Simulation summary

When a Ca substitutional on Zn (CaZn) in amorphous indium-gallium-zinc-oxygen (14.3 at.% In, 14.3 at.% Ga, 14.3 at.% Zn and 57.1 at.% O) (site-to-site average) is calculated with HSE06 (remark: this method failed its lab check; a learned potential made the glass; the carrier often lies away from the defect), the charge-state transition level (0/+) referenced to the VBM is 0.59 eV and the charge-state transition level (0/+) under the CBM is 2.10 eV.

When La2Ir3PtSb4 [#115] is calculated with r²SCAN, the ΔH_f is -0.81 eV/atom.